Simulation summary

compound, symmetry, case, method, (0/−1) level relative to the valence band maximum [eV], (0/−1) level's depth below the conduction band minimum [eV]
CdInAsS, "R3m, #160", Li_Cd center, r²SCAN+rVV10 with HSE06 band edges, 0.04, 0.88